tetragonal stannic fluoride in I4_1/a by HSE06 -> calculated smallest direct gap 5.74 eV, calculated E_gap with SO coupling 5.74 eV, calculated direct band gap with SOC 5.74 eV
monoclinic Zn2CuF6 in P2_1/c by r2SCAN -> single-axis rms displacement u_rms (Cu, 298 K) 0.098 Å, single-axis rms displacement u_rms (Zn, 298 K) 0.097 Å, single-axis rms displacement u_rms (F, 298 K) 0.115 Å
YbBr2 in Pbca by HSE06 -> calculated smallest direct gap 3.31 eV, calculated E_gap with SO coupling 2.69 eV, calculated direct band gap with SOC 2.69 eV
hexagonal Pt5Sr (10-11) surface in P6/mmm, terminated by half a plane of Pt, with Pt and SrPt2 beneath by r2SCAN -> isotropic surface stress f (tensile positive) 1.3 N/m
CuZnSnO4 in Imma, at 600 K by r2SCAN -> median heat-carrier MFP 55 nm, median v_g of heat-carrying phonons 3.0 km s⁻¹, median phonon scattering time for heat-carrying modes 13 ps
C2H6N4NaO4P in C2/c, holes by HSE06 + spin-orbit coupling (remark: The holes are so heavy that they may hop rather than move in bands, which the calculation assumes) -> (S²σ/τ)_max at T = 300 K 7.0 ×10¹⁰ W/(m K² s), (S²σ/τ)_max at T = 600 K 7.3 ×10¹⁰ W/(m K² s), (S²σ/τ)_max at T = 900 K 6.9 ×10¹⁰ W/(m K² s)
orthorhombic Pd5Ca4As5 in Cmcm by r2SCAN -> resistivity × MFP, worst axis 42.2 ×10⁻¹⁶ Ω m²
LaCoGa in P21/c by r2SCAN -> unscreened Drude ħω_p 2.08 eV, lowest bare plasma energy over all polarisations 1.82 eV, lowest plasmon excitation energy 13.14 eV, solar absorptance α_s (opaque) 49 %, luminous transmittance T_lum for a 10 nm thin film 23 %, energy width ΔE of the hyperbolic window 0.00 eV